Simulation summary

Task: estimate the r2SCAN result for CaPdAl2 intermetallic (Cmcm) (element: H).
Answer: mean binding energy of the H that fills it 0.26 eV